First-principles data

Task: estimate the PET-OMAD-S (machine-learned potential) result for As1 Ba4 Bi2 Sb1 Zn2 (#8) (lattice fixed to that of Sr4Zn2SbAsBi2).
Answer: wavenumber of the lowest-lying optical phonon at the Brillouin zone centre (negative if imaginary) 28.70 cm⁻¹